DFT results

monoclinic InMg$_8$Ni$_2$ (C2/m) was studied in DFT-r2SCAN, where its ρ × λ (worst axis) equals 18.7 ×10⁻¹⁶ Ω m².
Within DFT-r2SCAN, tetragonal CoCu$_3$Ga$_4$Y$_2$ (P$\bar{4}$m2) is found to have a ρ × λ (worst axis) of 28.5 ×10⁻¹⁶ Ω m².